First-principles data

Task: estimate the r2SCAN+U result for Ru4FeSr10O20 (I4/m).
Answer: elastic constant C16 22.2 GPa

Task: estimate the r2SCAN+rVV10 result for Cu3Se2O6F2 (C2/m) (remark: elastically unstable).
Answer: elastic constant C44 4.0 GPa, elastic constant C55 37.5 GPa, elastic constant C66 -8.0 GPa, elastic constant C15 -14.1 GPa, elastic constant C25 -2.5 GPa and elastic constant C35 -10.5 GPa

Task: estimate the r²SCAN result for AlGa4Cu3Y2 (P-4m2).
Answer: elastic constant C11 178 GPa, elastic constant C12 38.9 GPa, elastic constant C13 81.1 GPa, elastic constant C33 154 GPa, elastic constant C44 60.1 GPa and elastic constant C66 50.1 GPa

Q: What does r2SCAN+rVV10 give for ZrCl (P-3m1)?
A: The elastic constant C11 is 131 GPa, the elastic constant C12 is 59.2 GPa, the elastic constant C13 is 11.1 GPa, the elastic constant C33 is 57.2 GPa and the elastic constant C14 is 3.3 GPa.

Q: What does r2SCAN+U give for CoAg6F12 (P-1)?
A: The elastic constant C24 is 6.4 GPa, the elastic constant C25 is 5.6 GPa, the elastic constant C26 is 6.3 GPa, the elastic constant C34 is 9.2 GPa, the elastic constant C35 is 5.3 GPa and the elastic constant C36 is 4.7 GPa.

Q: What does r2SCAN+rVV10 give for N2O4IF5 (P-1)?
A: The elastic constant C24 is 0.4 GPa, the elastic constant C25 is 0.4 GPa, the elastic constant C26 is -3.9 GPa, the elastic constant C34 is 0.5 GPa, the elastic constant C35 is -0.8 GPa and the elastic constant C36 is 2.4 GPa.

Q: What does r2SCAN+rVV10 give for C16H14Cl2N2O2 (P-1)?
A: The elastic constant C44 is 11.7 GPa, the elastic constant C55 is 4.4 GPa, the elastic constant C66 is 9.5 GPa, the elastic constant C14 is -1.3 GPa, the elastic constant C15 is -0.1 GPa and the elastic constant C16 is -0.5 GPa.

Task: estimate the r2SCAN+U result for MoAlSr2O6 (I4/mmm).
Answer: elastic constant C11 331 GPa, elastic constant C12 98.3 GPa, elastic constant C13 116 GPa, elastic constant C33 336 GPa, elastic constant C44 83.4 GPa and elastic constant C66 94.4 GPa

Q: What does r2SCAN+rVV10 give for C17H16N2 (P-1)?
A: The elastic constant C24 is -1.7 GPa, the elastic constant C25 is 2.5 GPa, the elastic constant C26 is -0.1 GPa, the elastic constant C34 is 0.9 GPa, the elastic constant C35 is -3.8 GPa and the elastic constant C36 is 0.0 GPa.

Task: estimate the r2SCAN+U result for BaNiS2O8 (C2/m).
Answer: elastic constant C46 -3.7 GPa

Q: What does r²SCAN give for Al8LaBa3 (R3m)?
A: The elastic constant C11 is 99.2 GPa, the elastic constant C12 is 24.6 GPa, the elastic constant C13 is 25.6 GPa, the elastic constant C33 is 99.5 GPa, the elastic constant C44 is 37.2 GPa and the elastic constant C14 is 0.5 GPa.

Task: estimate the r²SCAN result for La2Pd2Ag3 (C2/m).
Answer: elastic constant C11 122 GPa, elastic constant C12 66.2 GPa, elastic constant C13 63.8 GPa, elastic constant C22 104 GPa, elastic constant C23 75.9 GPa and elastic constant C33 99.6 GPa

Task: estimate the r²SCAN result for Ta3Mo2Rh (P4/mmm).
Answer: elastic constant C11 393 GPa, elastic constant C12 194 GPa, elastic constant C13 153 GPa, elastic constant C33 412 GPa, elastic constant C44 51.9 GPa and elastic constant C66 69.0 GPa

Q: What does r²SCAN give for Pt3VLa2Ge4 (P-4m2)?
A: The elastic constant C11 is 199 GPa, the elastic constant C12 is 77.0 GPa, the elastic constant C13 is 103 GPa, the elastic constant C33 is 181 GPa, the elastic constant C44 is 65.8 GPa and the elastic constant C66 is 45.7 GPa.

Task: estimate the r²SCAN result for MoK3N3 (Cmcm).
Answer: elastic constant C44 35.5 GPa, elastic constant C55 23.2 GPa and elastic constant C66 17.9 GPa

Task: estimate the r²SCAN result for CrW3B4 (Imm2).
Answer: elastic constant C11 554 GPa, elastic constant C12 192 GPa, elastic constant C13 219 GPa, elastic constant C22 581 GPa, elastic constant C23 188 GPa and elastic constant C33 599 GPa

Q: What does r²SCAN give for CuHf2N (Cmcm)?
A: The elastic constant C44 is 95.7 GPa, the elastic constant C55 is 108 GPa and the elastic constant C66 is 35.2 GPa.

Task: estimate the r²SCAN result for Zn2La3Ca (Pmc21).
Answer: elastic constant C44 15.9 GPa, elastic constant C55 22.7 GPa and elastic constant C66 20.4 GPa

Task: estimate the r²SCAN result for Cu4La3SrO10 (Pm).
Answer: elastic constant C46 -1.0 GPa

Q: What does r²SCAN give for NbTiBiO6 (P-31c)?
A: The elastic constant C11 is 299 GPa, the elastic constant C12 is 137 GPa, the elastic constant C13 is 100 GPa, the elastic constant C33 is 173 GPa, the elastic constant C44 is 73.6 GPa and the elastic constant C15 is 24.7 GPa.

Q: What does r2SCAN+rVV10 give for La4SnPS2 (P2/m)?
A: The elastic constant C46 is 20.5 GPa.

Q: What does r2SCAN+rVV10 give for AuSe2O5 (C2/c)?
A: The elastic constant C11 is 54.4 GPa, the elastic constant C12 is 17.7 GPa, the elastic constant C13 is 12.1 GPa, the elastic constant C22 is 49.4 GPa, the elastic constant C23 is 22.1 GPa and the elastic constant C33 is 45.3 GPa.

Q: What does r²SCAN give for Zn2SeS (P-4m2)?
A: The elastic constant C11 is 124 GPa, the elastic constant C12 is 32.8 GPa, the elastic constant C13 is 58.2 GPa, the elastic constant C33 is 98.3 GPa, the elastic constant C44 is 44.9 GPa and the elastic constant C66 is 20.1 GPa.

Q: What does r²SCAN give for SnNi4Hf (F-43m)?
A: The elastic constant C11 is 270 GPa, the elastic constant C12 is 147 GPa and the elastic constant C44 is 92.0 GPa.

Q: What does r²SCAN give for InSc4C2Sb (P-6m2)?
A: The elastic constant C11 is 193 GPa, the elastic constant C12 is 63.0 GPa, the elastic constant C13 is 43.9 GPa, the elastic constant C33 is 193 GPa and the elastic constant C44 is 55.0 GPa.

Task: estimate the r²SCAN result for In2ZnAgBa (Imm2).
Answer: elastic constant C11 80.8 GPa, elastic constant C12 13.3 GPa, elastic constant C13 42.2 GPa, elastic constant C22 85.7 GPa, elastic constant C23 38.4 GPa and elastic constant C33 64.3 GPa

Q: What does r²SCAN give for Cu5Pd2Rh (I4/mmm)?
A: The elastic constant C11 is 297 GPa, the elastic constant C12 is 68.8 GPa, the elastic constant C13 is 168 GPa, the elastic constant C33 is 201 GPa, the elastic constant C44 is 102 GPa and the elastic constant C66 is 9.9 GPa.

Q: What does r2SCAN+rVV10 give for C20H22CdN8O6 (P-1)?
A: The elastic constant C24 is -4.6 GPa, the elastic constant C25 is -2.3 GPa, the elastic constant C26 is 0.7 GPa, the elastic constant C34 is -4.1 GPa, the elastic constant C35 is 4.1 GPa and the elastic constant C36 is 0.2 GPa.

Task: estimate the r²SCAN result for Zn2IrNi (P4/mmm).
Answer: elastic constant C11 333 GPa, elastic constant C12 88.4 GPa, elastic constant C13 176 GPa, elastic constant C33 259 GPa, elastic constant C44 133 GPa and elastic constant C66 49.1 GPa

Task: estimate the r2SCAN+U result for MoFe2Sr3O9 (P-3m1).
Answer: elastic constant C11 280 GPa, elastic constant C12 104 GPa, elastic constant C13 96.3 GPa, elastic constant C33 291 GPa, elastic constant C44 81.9 GPa and elastic constant C14 9.6 GPa

Q: What does r2SCAN+rVV10 give for SnAg2BaTeS3 (P1)?
A: The elastic constant C45 is 0.6 GPa, the elastic constant C46 is 0.3 GPa and the elastic constant C56 is -6.5 GPa.

Task: estimate the r²SCAN result for Ni3CuZn2 (P4/mmm) (remark: elastically unstable).
Answer: elastic constant C11 176 GPa, elastic constant C12 198 GPa, elastic constant C13 162 GPa, elastic constant C33 218 GPa, elastic constant C44 127 GPa and elastic constant C66 135 GPa